K3NpPu3Te8 (R-3m) by r²SCAN+rVV10 => formation energy per atom -1.37 eV per atom
cubic spinel Zn2GeO4 (Fd-3m) by r2SCAN => formation energy per atom -1.71 eV per atom